With r2SCAN+rVV10, we obtain for tetragonal Ba8Bi5As (I-4) a G-modulus of 13.3 GPa, an elastic modulus of 34.6 GPa, a ν of 0.30, a theoretical density of 6.40 g/cm^3, a bulk modulus −V(∂P/∂V) of 28.6 GPa and a universal anisotropy factor AU of 0.86. Calculations on tetragonal Zr4PdAs (P4/mcc) with r²SCAN yield a mean net atomic charge of Zr from Bader analysis of 0.81 e, a mean net atomic charge of Pd from Bader analysis of -1.70 e and a mean net atomic charge of As from Bader analysis of -1.54 e. Calculations on an ultrathin sheet of orthorhombic AgHS (Aem2) (2 layers) with PET-OMAD-S+D3(BJ) (machine-learned potential) yield a cleavage energy of 0.48 J m-2. With r2SCAN+rVV10, we obtain for monoclinic RbAgCrTe3 (P2_1/m) a mean net atomic charge of Rb from Bader analysis of 0.78 e, a mean net atomic charge of Ag from Bader analysis of 0.08 e, a mean net atomic charge of Cr from Bader analysis of 1.01 e and a mean net atomic charge of Te from Bader analysis of -0.62 e.